DFT results

Compound  Space group  Functional  Electrical resistivity along the a axis at room temperature [μΩ-cm]  ρc(300 K) [μΩ-cm]
DyZn12  I4/mmm  r²SCAN  13  7.0
LaAu2Si2  I4/mmm  PBEsol with spin–orbit coupling  20  16
ThRh2B2C  I4/mmm  PBEsol with spin–orbit coupling  14  11
YPt5Sb  P4/mmm  PBEsol with spin–orbit coupling  25  16